Simulation summary

Formula & Symmetry & Method & Result \\
\hline
YBa$_{2}$GeS$_{5}$ & Cmc2$_{1}$, no. 36 & r2SCAN+rVV10 & NN Ge–S separation 2.25 Å; NN Y–S separation 2.61 Å; NN Ba–S separation 3.14 Å \\
Li2CoCrS4 & C2/m & DFT (r2SCAN) & NN Co–S separation 2.31 Å; NN Cr–S separation 2.39 Å; NN Li–S separation 2.50 Å \\